DFT results

Within r²SCAN+rVV10, Sr$_3$Al$_2$O$_6$ (space group R$\bar{3}$c, No. 167) is found to have a magnetic moment per atom of 0.00 Bohr magnetons per atom.
Within r²SCAN+rVV10, RhNi3Cu4 (space group I4/mmm) is found to have a magnetic moment per atom of 0.27 Bohr magnetons per atom.
Within DFT (r2SCAN), Ag1 Co1 In1 La2 (space group P4/mmm, tetragonal) is found to have a magnetic moment per atom of 0.00 Bohr magnetons per atom.
Ti$_2$TaC (space group Cmmm, No. 65) was studied in DFT (r2SCAN), where its magnetic moment per atom equals 0.00 Bohr magnetons per atom.
CoSbAsO$_6$ (space group P$\bar{3}$1c, No. 163) was studied in r²SCAN+U, where its magnetic moment per atom equals 0.00 Bohr magnetons per atom.
MgMnPd$_2$ (space group I4/mmm, No. 139) was studied in DFT (r2SCAN), where its magnetic moment per atom equals 0.00 Bohr magnetons per atom.
Within DFT (r2SCAN), Ti$_3$Ni$_2$RhGa$_3$ (space group P$\bar{6}$2m, No. 189) is found to have a magnetic moment per atom of 0.17 Bohr magnetons per atom.
Within DFT (r2SCAN), Mn$_3$Rh$_4$Al (space group Pmmm, No. 47) is found to have a magnetic moment per atom of 0.00 Bohr magnetons per atom.